Computed values

Nb<sub>3</sub>Ga<sub>2</sub>S<sub>6</sub> (R32, #155); PBEsol+DMFT at 600 K with a fixed double counting; share of the density of states projected onto magnetic ions at the poorer gap edge in dynamical mean-field theory (0 if there is no gap or a wide band sets it): 0.00 %
RuNiEr (Imma, #74); PBEsol+DMFT at 600 K with a fixed double counting (remark: 4f levels left out); share of the density of states projected onto magnetic ions at the poorer gap edge in dynamical mean-field theory (0 if there is no gap or a wide band sets it): 0.00 %
Pt<sub>2</sub>Fe (I4/mmm, #139); PBEsol+DMFT at 600 K with a fixed double counting; share of the density of states projected onto magnetic ions at the poorer gap edge in dynamical mean-field theory (0 if there is no gap or a wide band sets it): 0.00 %; DMFT average long-lived local moment per Fe atom: 2.67 Bohr magnetons
Ru<sub>3</sub>CoCa<sub>2</sub>Ge<sub>4</sub> (P-4m2, #115); r2SCAN+DMFT at 600 K with a fixed double counting; share of the density of states projected onto magnetic ions at the poorer gap edge in dynamical mean-field theory (0 if there is no gap or a wide band sets it): 0.00 %